Simulation summary

r²SCAN+U+rVV10 predicts that monoclinic CaCo$_2$Mn$_4$O$_{12}$ (space group C2) has an energy above hull of 58 meV/atom and a density of 4.57 g/cm³.

r²SCAN+rVV10 gives monoclinic Br$_6$HgIn$_2$Pa (space group C2) an energy above hull of 36 meV/atom, a cohesive energy of 3.30 eV/atom, a density of 5.85 g/cm³ and a formation energy with spin-orbit coupling of -1.114 eV/atom.

r²SCAN+rVV10 predicts that FrNa2Bi (space group Pmmn) has an energy above hull of 0.0 meV/atom, a density of 4.86 g/cm³ and a formation energy with spin-orbit coupling of -0.485 eV/atom.

r²SCAN gives rhombohedral Al$_2$As$_2$Ca (space group R-3m) an energy above hull of 34 meV/atom, a cohesive energy of 3.83 eV/atom and a density of 3.48 g/cm³.

r²SCAN gives monoclinic AgInO$_8$W$_2$ (space group P2/c) an energy above hull of 0.0 meV/atom, a cohesive energy of 5.64 eV/atom, a density of 7.89 g/cm³ and a formation energy with spin-orbit coupling of -1.969 eV/atom.

r²SCAN+U gives monoclinic O$_8$Sr$_2$V$_3$ (space group C2/m) an energy above hull of 71 meV/atom and a density of 4.46 g/cm³.

r²SCAN gives Ba2YBiO6 (space group Pn-3) an energy above hull of 5 meV/atom, a cohesive energy of 5.42 eV/atom, a density of 6.98 g/cm³ and a formation energy with spin-orbit coupling of -2.622 eV/atom.

r²SCAN predicts that monoclinic Na$_3$Nd$_2$S$_6$Y (space group C2/m) (remark: 4f levels left out) has an energy above hull of 4 meV/atom and a density of 3.70 g/cm³.

r²SCAN+U predicts that monoclinic Ni$_2$O$_8$Pt$_3$ (space group C2/m) has an energy above hull of 52 meV/atom, a density of 9.40 g/cm³ and a formation energy with spin-orbit coupling of -0.848 eV/atom.

r²SCAN+U gives CaCrO2Br (space group C2/m) an energy above hull of 93 meV/atom and a density of 4.02 g/cm³.

r²SCAN+rVV10 predicts that triclinic C$_{10}$H$_{10}$BiBr$_5$N$_2$ (space group P-1) has an energy above hull of 162 meV/atom, a cohesive energy of 4.52 eV/atom, a density of 3.07 g/cm³ and a formation energy with spin-orbit coupling of -0.221 eV/atom.

r²SCAN+U predicts that tetragonal AcBaCrO$_4$ (space group I4mm) has an energy above hull of 0.0 meV/atom, a density of 7.77 g/cm³ and a formation energy with spin-orbit coupling of -3.102 eV/atom.

r²SCAN gives KAlP4O12 (space group C2/m) an energy above hull of 0.0 meV/atom, a cohesive energy of 5.42 eV/atom and a density of 2.49 g/cm³.

r²SCAN+U predicts that monoclinic O$_{12}$P$_3$W$_2$ (space group P2$_1$/c) has an energy above hull of 2 meV/atom and a density of 4.83 g/cm³.

r²SCAN predicts that CaZrO3 (space group R-3c) has an energy above hull of 35 meV/atom, a cohesive energy of 6.82 eV/atom and a density of 4.53 g/cm³. In experiments on CaZrO3 (perovskite type, Pnma), the density is 4.621 g/cm³ (X-ray cell volume).

r²SCAN+rVV10 predicts that tetragonal Br$_4$CdHg (space group P-4m2) has an energy above hull of 66 meV/atom, a cohesive energy of 2.06 eV/atom, a density of 5.39 g/cm³ and a formation energy with spin-orbit coupling of -0.727 eV/atom.

r²SCAN+U gives tetragonal CaMg$_6$MnO$_8$ (space group P4/mmm) an energy above hull of 94 meV/atom and a density of 3.74 g/cm³.

r²SCAN+rVV10 predicts that tetragonal F$_4$Ge (space group I4/mmm) has an energy above hull of 18 meV/atom, a cohesive energy of 4.08 eV/atom and a density of 4.44 g/cm³. When F4Ge (phase not stated) is measured, the density is 3.148 g/cm³ (78 K).

r²SCAN+rVV10 gives monoclinic C$_{14}$H$_{12}$CoN$_4$O$_2$ (space group C2/c) an energy above hull of 192 meV/atom, a cohesive energy of 5.17 eV/atom and a density of 1.62 g/cm³.

r²SCAN gives tetragonal CaGeRa (space group P4/nmm) an energy above hull of 0.0 meV/atom, a cohesive energy of 3.12 eV/atom, a density of 5.25 g/cm³ and a formation energy with spin-orbit coupling of -0.649 eV/atom.

r²SCAN predicts that RbRh(PO4)2 (space group C2/m) has an energy above hull of 45 meV/atom, a cohesive energy of 4.83 eV/atom and a density of 3.66 g/cm³.

r²SCAN predicts that monoclinic BeCaN$_3$Nb (space group P2$_1$/m) has an energy above hull of 34 meV/atom, a cohesive energy of 5.71 eV/atom and a density of 4.43 g/cm³.

r²SCAN predicts that monoclinic LiBrO$_4$·H$_2$O (space group C2/c) has an energy above hull of 171 meV/atom, a cohesive energy of 3.02 eV/atom and a density of 2.86 g/cm³.

r²SCAN+rVV10 predicts that rhombohedral ScSe$_2$Tl (space group R-3m) has an energy above hull of 0.0 meV/atom, a cohesive energy of 4.45 eV/atom, a density of 6.59 g/cm³ and a formation energy with spin-orbit coupling of -1.420 eV/atom.